Formula	Space group	System	Functional	Result
CaBe2N2	I4/mcm	-	DFT-r2SCAN	computed least direct gap 3.02 eV
YPt₃O₆	Cmmm	-	DFT-r2SCAN	reflectance (450 nm) 32 %; reflectance (550 nm) 31 %; reflectance (633 nm) 34 %; reflectance (650 nm) 33 %
TlPb₂SbO₆	C2/c	-	DFT-r2SCAN	field gradient Vzz (Tl) 10.8 ×10²¹ V/m²; field gradient's asymmetry (Tl) 0.59; field gradient Vzz (Pb) -14.4 ×10²¹ V/m²; field gradient's asymmetry (Pb) 0.38; field gradient Vzz (Sb) -6.05 ×10²¹ V/m²; field gradient's asymmetry (Sb) 0.80
CaLaInSn	Pmmm	-	DFT-r2SCAN	unscreened plasma energy of free electrons 3.70 eV; least unscreened plasma energy over polarisations 3.51 eV; lowest plasmon 11.90 eV; plasmonic quality −ε1/ε2 at 633 nm 0.18; sunlight absorbed by an opaque piece 42 %; daylight through a 10 nm film 28 %
Zn₂SiS₄	I-42m	-	DFT-HSE06	computed band gap 4.11 eV
α-HgI2	P42/nmc	electrons	r2SCAN+SOC	highest power factor over relaxation time (with a coefficient of at least 100 microvolt per K, 300 K) 1.8 ×10¹⁰ W/(m K² s); highest power factor over relaxation time (with a coefficient of at least 100 microvolt per K, 600 K) 4.8 ×10¹⁰ W/(m K² s); highest power factor over relaxation time (with a coefficient of at least 100 microvolt per K, 900 K) 11 ×10¹⁰ W/(m K² s)
GeSi₂	P3m1	uniaxially strained by -1.2% along [0001]	DFT-r2SCAN	energy relative to the unstrained cell 1.785 meV/atom; uniaxial stress, positive in tension -2.227 GPa
Co₂Ni₇	P-31m	-	PBEsol+DMFT	largest lasting moment of a d shell in the paramagnet 1.073 μB; largest instantaneous moment of a d shell 1.690 μB; mass enhancement of the quasiparticles 2.354